DFT results

| Compound | Space group | Theory | Result |
|---|---|---|---|
| TiSi3C4 | P3m1 | GFN1-xTB (tight binding) | second-order elastic constant C$_{13}$ 97.51 GPa; second-order elastic constant C$_{33}$ 337.1 GPa; second-order elastic constant C$_{44}$ 61.66 GPa; VRH Poisson's ratio 0.292; polycrystalline longitudinal sound velocity 9.698 km s⁻¹; polycrystalline transverse sound velocity 5.256 km s⁻¹ |
| NiCuAl$_2$ | P3m1, #156 | HSE06 | second-order elastic constant C$_{13}$ 75.55 GPa; second-order elastic constant C$_{33}$ 228.4 GPa; second-order elastic constant C$_{44}$ 49.67 GPa; VRH Poisson's ratio 0.330; polycrystalline longitudinal sound velocity 5.600 km s⁻¹; polycrystalline transverse sound velocity 2.823 km s⁻¹ |
| CoPt$_4$Zn | P4/mmm, #123 | rVV10 | second-order elastic constant C$_{13}$ 162.7 GPa; second-order elastic constant C$_{33}$ 258.6 GPa; second-order elastic constant C$_{44}$ 81.79 GPa; largest on-site spin moment 2.018 μ_B; μ$_{orb}$ of the most magnetic element 0.047 μ_B; VRH Poisson's ratio 0.335 |